Computed values

Task: estimate the DD-r2SCANH with spin-orbit coupling result for MoO₃ in Cmcm.
Answer: Eg^dir − Eg (DD-r2SCANH) 0.00 eV

Task: estimate the PET-OMAD, anharmonic (SCPH) (on a structure that the potential relaxed and DFT didn't) result for ordered CsK₀.₅Na₁.₅As in R3̄m (temperature: 300).
Answer: lowest static phonon frequency in the supercell at 300 K (SCPH, machine-learned potential) -18 1/cm, static-limit frequency of the lowest-lying mode that doubles the unit cell, from SCPH at 300 K with a machine-learned force field -18 1/cm, static ω(Γ) of the lowest optical mode, if IR-active, at T = 300 K (SCPH, MLIP) 27 1/cm and SCPH anharmonicity score at 300 K computed with a machine-learned interatomic potential 0.51

Task: estimate the HSE06 result for Sn₂Sr₃GeTe₆ in Pm.
Answer: calculated smallest valence-to-conduction band separation at the same k-point 1.12 eV

Task: estimate the PBE result for La substituting for Ce in CeB6 in Pm-3m (1 in 4) (remark: doubtful).
Answer: density of states within about 0.4 eV of the Fermi energy 0.573 states/eV per atom, spin polarisation of the electronic states near the Fermi level 51.77 %, net spin magnetic moment per cell 1.781 Bohr magnetons and largest single-site spin moment (m_max) 0.565 Bohr magnetons